First-principles data

Compound	Space group	Theory	Median of the energy distribution of optical transitions [eV]
monoclinic ordered Sn₀.₅Ge₀.₅O	Pc	HSE06+BSE	4.295